r2SCAN run on TiNb3V8 in P3m1 finished: shear modulus μ = 28.8 GPa, modulus of elasticity in tension = 82.2 GPa, ν = 0.43, density ρ = 6.79 g/cm^3, K = 186 GPa, universal anisotropy = 0.33
r2SCAN run on SrAl4S7 in Pmn21 finished: average Bader charge of Sr = 1.65 e, average Bader charge of Al = 2.35 e, average Bader charge of S = -1.58 e
PET-OMat-S (machine-learned potential) run on Ti2Mo2Pt in I4/mmm finished: lowest optical phonon frequency at Γ (imaginary shown as negative) = 100.8 cm^-1
r2SCAN0 run on NaPS₃ in P2₁/m, substitutional Se on the S site (Se_S) (site 1 of 5), 1-in-24 replacement finished: calculated width of the largest electronic gap close to EF = 4.038 eV, calculated HOMO-LUMO gap = 4.038 eV
r2SCAN run on Ca₃ZnO₄ in Pm finished: calculated direct gap Eg,dir = 2.648 eV
r2SCAN run on FeNiRhGa in F4̄3m finished: orbital-resolved DOS at EF for Fe 3d (eV⁻¹ per Fe atom) = 1.22, orbital-resolved DOS at EF for Ni 3d (eV⁻¹ per Ni atom) = 1.37, orbital-resolved DOS at EF for Rh 4d (eV⁻¹ per Rh atom) = 0.72, orbital-resolved DOS at EF for Ga 4s (eV⁻¹ per Ga atom) = 0.040, orbital-resolved DOS at EF for Ga 4p (eV⁻¹ per Ga atom) = 0.34
rev-vdW-DF2 run on Co₄AgAl₅ in P4/mmm finished: density of states within about 0.2 eV of the Fermi energy = 0.517 states/eV per atom, largest local magnetic moment (spin contribution) = 0.001 μB
r2SCAN run on Co₂FeAl in Fm3̄m, uniaxial [001] strain of -1.2% finished: lowest optical phonon frequency at Γ (imaginary shown as negative) = 255.4 cm^-1